DFT results

We ran r2SCAN on Y6As5P (space group C2/m) and found that its mean Y Bader volume is 15.5 Å^3, its mean As Bader volume is 33.6 Å^3 and its mean P Bader volume is 32.1 Å^3.
We ran r2SCAN+rVV10 with HSE06 band edges on N at the Se position (N_Se) in chalcopyrite AgInSe2 (in the growth limit that most favours this defect) and found that its defect formation energy at the valence band maximum (q = 0) is 3.72 eV and its defect formation energy at the valence band maximum (q = -1) is 3.77 eV.